DFT results

BiRuIrTeSeS [No. 4] | HSE06 with spin-orbit coupling | bandgap calculated using HSE06 with SOC 0.60 eV | VBM spin splitting (HSE06) 387 meV | spin splitting at the bottom of the conduction band with the HSE06 hybrid functional 8 meV | linear spin-splitting coefficient at the conduction band minimum (HSE06) 0.30 eV Å | proportion of Rashba-type spin texture at the CB edge calculated with HSE06 6 % | fraction of the CBM spin texture along a single axis (HSE06) 74 %
Tl4PbO3 [No. 8] | HSE06 with spin-orbit coupling | bandgap calculated using HSE06 with SOC 0.63 eV | VBM spin splitting (HSE06) 1 meV | linear-in-k spin-splitting parameter of the valence band edge from HSE06 0.31 eV Å | Rashba contribution to the spin texture at the valence band edge (HSE06) 61 % | proportion of spin along one axis at the top of the valence band (HSE06 functional) 99 % | overall weight of one spin axis in the VB-edge spin texture with the HSE06 hybrid functional 99 %
Ge2As2Te5 [No. 8] | HSE06 with spin-orbit coupling | bandgap calculated using HSE06 with SOC 0.45 eV | VBM spin splitting (HSE06) 77 meV | spin splitting at the bottom of the conduction band with the HSE06 hybrid functional 61 meV | linear spin-splitting coefficient at the conduction band minimum (HSE06) 0.82 eV Å | proportion of Rashba-type spin texture at the CB edge calculated with HSE06 77 % | fraction of the CBM spin texture along a single axis (HSE06) 91 %
Rb4Ba3Bi(CO3)4SeF3 [No. 25] | HSE06 with spin-orbit coupling | bandgap calculated using HSE06 with SOC 0.33 eV | VBM spin splitting (HSE06) 438 meV | linear-in-k spin-splitting parameter of the valence band edge from HSE06 6.61 eV Å | Rashba contribution to the spin texture at the valence band edge (HSE06) 56 % | proportion of spin along one axis at the top of the valence band (HSE06 functional) 100 % | overall weight of one spin axis in the VB-edge spin texture with the HSE06 hybrid functional 100 %